DFT results

Cu₃Sn:Pt (3 Pt_Cu per 30 Cu sites) | r2SCAN | volume change relative to the constituent elements -9.21 % | enthalpy of formation -0.0649 eV/atom | reaction energy for formation from competing phases 0.063 eV/atom